Computed values

- Ca$_{3}$GeN$_{3}$ [R$\bar{3}$], n-type carriers: HSE06 + SOC 600 K Seebeck coefficient when doped to 1e+18 carriers per cubic centimeter -555 uV/K, 600 K Seebeck coefficient when doped to 1e+19 carriers per cubic centimeter -358 uV/K, 600 K Seebeck coefficient when doped to 1e+20 carriers per cubic centimeter -171 uV/K, 600 K Seebeck coefficient when doped to 1e+21 carriers per cubic centimeter -42 uV/K
- Sc2S3 [C2/c], electrons: HSE06 + SOC 600 K Seebeck coefficient when doped to 1e+18 carriers per cubic centimeter -580 uV/K, 600 K Seebeck coefficient when doped to 1e+19 carriers per cubic centimeter -386 uV/K, 600 K Seebeck coefficient when doped to 1e+20 carriers per cubic centimeter -215 uV/K, 600 K Seebeck coefficient when doped to 1e+21 carriers per cubic centimeter -76 uV/K
- NiRhP [P4/nmm], valence-band holes: r²SCAN + SOC (remark: The undoped crystal's own electrons and holes change the coefficient by 10 μV/K or more up to 10²¹ per cm³ at 300 K, up to 10²¹ at 600 K and up to 10²¹ at 900 K, and the second set's often at heavier doping and lower temperature too. Those values, of which some even have their sign reversed, hang on the overlap, and on giving electrons and holes the same relaxation time. r2SCAN can close a real gap) 600 K Seebeck coefficient when doped to 1e+18 carriers per cubic centimeter -11 uV/K, 600 K Seebeck coefficient when doped to 1e+19 carriers per cubic centimeter -11 uV/K, 600 K Seebeck coefficient when doped to 1e+20 carriers per cubic centimeter -11 uV/K, 600 K Seebeck coefficient when doped to 1e+21 carriers per cubic centimeter -10 uV/K
- SrLaAl$_{3}$O$_{7}$ [Cmm2], valence-band holes: HSE06 + SOC (remark: The holes are so heavy that they may hop rather than move in bands, which the calculation assumes) 600 K Seebeck coefficient when doped to 1e+18 carriers per cubic centimeter 800 uV/K, 600 K Seebeck coefficient when doped to 1e+19 carriers per cubic centimeter 602 uV/K, 600 K Seebeck coefficient when doped to 1e+20 carriers per cubic centimeter 403 uV/K, 600 K Seebeck coefficient when doped to 1e+21 carriers per cubic centimeter 206 uV/K
- Ba$_{2}$SnTe$_{3}$ [C2/c], valence-band holes: r²SCAN + SOC 600 K Seebeck coefficient when doped to 1e+18 carriers per cubic centimeter 750 uV/K, 600 K Seebeck coefficient when doped to 1e+19 carriers per cubic centimeter 551 uV/K, 600 K Seebeck coefficient when doped to 1e+20 carriers per cubic centimeter 353 uV/K, 600 K Seebeck coefficient when doped to 1e+21 carriers per cubic centimeter 155 uV/K
- CuTaO$_{3}$ [Pnma], valence-band holes: r²SCAN + SOC (remark: The undoped crystal's own electrons and holes change the coefficient by 10 μV/K or more up to 10¹⁸ per cm³ at 600 K and up to 10²⁰ at 900 K, and the second set's often at heavier doping and lower temperature too. Those values, of which some even have their sign reversed, hang on the gap, and on giving electrons and holes the same relaxation time. r2SCAN usually makes a gap too narrow. HSE06 gives these bands a gap of 2.03 eV; The holes are so heavy that they may hop rather than move in bands, which the calculation assumes) 600 K Seebeck coefficient when doped to 1e+18 carriers per cubic centimeter 328 uV/K, 600 K Seebeck coefficient when doped to 1e+19 carriers per cubic centimeter 647 uV/K, 600 K Seebeck coefficient when doped to 1e+20 carriers per cubic centimeter 456 uV/K, 600 K Seebeck coefficient when doped to 1e+21 carriers per cubic centimeter 258 uV/K
- LiScO$_{2}$ [I4$_{1}$/amd], n-type carriers: r²SCAN + SOC 600 K Seebeck coefficient when doped to 1e+18 carriers per cubic centimeter -573 uV/K, 600 K Seebeck coefficient when doped to 1e+19 carriers per cubic centimeter -376 uV/K, 600 K Seebeck coefficient when doped to 1e+20 carriers per cubic centimeter -192 uV/K, 600 K Seebeck coefficient when doped to 1e+21 carriers per cubic centimeter -96 uV/K
- orthorhombic perovskite NaMgF$_{3}$, valence-band holes: HSE06 + SOC (remark: The holes are so heavy that they may hop rather than move in bands, which the calculation assumes) 600 K Seebeck coefficient when doped to 1e+18 carriers per cubic centimeter 937 uV/K, 600 K Seebeck coefficient when doped to 1e+19 carriers per cubic centimeter 739 uV/K, 600 K Seebeck coefficient when doped to 1e+20 carriers per cubic centimeter 540 uV/K, 600 K Seebeck coefficient when doped to 1e+21 carriers per cubic centimeter 342 uV/K
- Y4Al2O9 [P21/c], electrons: HSE06 + SOC 600 K Seebeck coefficient when doped to 1e+18 carriers per cubic centimeter -489 uV/K, 600 K Seebeck coefficient when doped to 1e+19 carriers per cubic centimeter -294 uV/K, 600 K Seebeck coefficient when doped to 1e+20 carriers per cubic centimeter -122 uV/K
- CuIn2PSe2 [I-4m2], holes: r²SCAN + SOC (remark: The undoped crystal's own electrons and holes change the coefficient by 10 μV/K or more up to 10¹⁸ per cm³ at 300 K, up to 10¹⁹ at 600 K and up to 10²⁰ at 900 K, and the second set's often at heavier doping and lower temperature too. Those values, of which some even have their sign reversed, hang on the gap, and on giving electrons and holes the same relaxation time. r2SCAN usually makes a gap too narrow) 600 K Seebeck coefficient when doped to 1e+18 carriers per cubic centimeter -87 uV/K, 600 K Seebeck coefficient when doped to 1e+19 carriers per cubic centimeter 122 uV/K, 600 K Seebeck coefficient when doped to 1e+20 carriers per cubic centimeter 273 uV/K, 600 K Seebeck coefficient when doped to 1e+21 carriers per cubic centimeter 119 uV/K
- Cs$_{2}$ZrCl$_{6}$ [Fm$\bar{3}$m], n-type carriers: HSE06 + SOC 600 K Seebeck coefficient when doped to 1e+18 carriers per cubic centimeter -790 uV/K, 600 K Seebeck coefficient when doped to 1e+19 carriers per cubic centimeter -592 uV/K, 600 K Seebeck coefficient when doped to 1e+20 carriers per cubic centimeter -394 uV/K, 600 K Seebeck coefficient when doped to 1e+21 carriers per cubic centimeter -194 uV/K
- ZrIrBi [F$\bar{4}$3m], n-type carriers: r²SCAN + SOC (remark: The undoped crystal's own electrons and holes change the coefficient by 10 μV/K or more up to 10¹⁸ per cm³ at 600 K and up to 10¹⁹ at 900 K, and the second set's often at heavier doping and lower temperature too. Those values hang on the gap, and on giving electrons and holes the same relaxation time. HSE06 gives these bands a gap of 0.77 eV) 600 K Seebeck coefficient when doped to 1e+18 carriers per cubic centimeter -284 uV/K, 600 K Seebeck coefficient when doped to 1e+19 carriers per cubic centimeter -137 uV/K, 600 K Seebeck coefficient when doped to 1e+20 carriers per cubic centimeter -58 uV/K
- orthorhombic TiNiSi [Pnma], valence-band holes: r²SCAN + SOC (remark: The undoped crystal's own electrons and holes change the coefficient by 10 μV/K or more up to 10²¹ per cm³ at 300 K, up to 10²¹ at 600 K and up to 10²¹ at 900 K, and the second set's often at heavier doping and lower temperature too. Those values, of which some even have their sign reversed, hang on the overlap, and on giving electrons and holes the same relaxation time. HSE06 gives these bands no gap) 600 K Seebeck coefficient when doped to 1e+18 carriers per cubic centimeter -30 uV/K, 600 K Seebeck coefficient when doped to 1e+19 carriers per cubic centimeter -29 uV/K, 600 K Seebeck coefficient when doped to 1e+20 carriers per cubic centimeter -23 uV/K, 600 K Seebeck coefficient when doped to 1e+21 carriers per cubic centimeter 36 uV/K
- NaSr$_{3}$TaO$_{6}$ [R$\bar{3}$c], n-type carriers: HSE06 + SOC 600 K Seebeck coefficient when doped to 1e+18 carriers per cubic centimeter -712 uV/K, 600 K Seebeck coefficient when doped to 1e+19 carriers per cubic centimeter -514 uV/K, 600 K Seebeck coefficient when doped to 1e+20 carriers per cubic centimeter -317 uV/K, 600 K Seebeck coefficient when doped to 1e+21 carriers per cubic centimeter -128 uV/K
- hexagonal GeSb$_{2}$Te$_{4}$, n-type carriers: r²SCAN + SOC (remark: The undoped crystal's own electrons and holes change the coefficient by 10 μV/K or more up to 10¹⁸ per cm³ at 300 K, up to 10¹⁹ at 600 K and up to 10²⁰ at 900 K, and the second set's often at heavier doping and lower temperature too. Those values, of which some even have their sign reversed, hang on the gap, and on giving electrons and holes the same relaxation time. r2SCAN usually makes a gap too narrow. HSE06 gives these bands a gap of 0.21 eV) 600 K Seebeck coefficient when doped to 1e+18 carriers per cubic centimeter 28 uV/K, 600 K Seebeck coefficient when doped to 1e+19 carriers per cubic centimeter -135 uV/K, 600 K Seebeck coefficient when doped to 1e+20 carriers per cubic centimeter -141 uV/K, 600 K Seebeck coefficient when doped to 1e+21 carriers per cubic centimeter -106 uV/K
- Pt$_{5}$InAs [P4/mmm], valence-band holes: HSE06 + SOC 600 K Seebeck coefficient when doped to 1e+18 carriers per cubic centimeter -4 uV/K, 600 K Seebeck coefficient when doped to 1e+19 carriers per cubic centimeter -3 uV/K, 600 K Seebeck coefficient when doped to 1e+20 carriers per cubic centimeter -3 uV/K, 600 K Seebeck coefficient when doped to 1e+21 carriers per cubic centimeter 5 uV/K